{"compound": "rhombohedral CdBe3STe3", "space_group": "R3m, No. 160", "method": "HSE", "formation energy [eV/atom]": -0.53}
{"compound": "orthorhombic YIrAl", "space_group": "Pbcm, No. 57", "method": "r²SCAN", "reflectance (450 nm) [%]": 47, "reflectance (550 nm) [%]": 51, "reflectance (633 nm) [%]": 53, "reflectance (650 nm) [%]": 53}